First-principles data

Calculations on orthorhombic Ta5TiC6 (Cmmm) with PBE yield a volume of the unit cell (24 atoms) of 265.2 Å³ and a volume per atom of 11.05 Å³.